DFT results

rhombohedral PbTi2SnO6 (space group R32, rhombohedral) was studied in CHGNet 0.3.0 (machine-learned potential), where its volume of the unit cell (hexagonal axes, Z = 3) equals 370.7 Å³.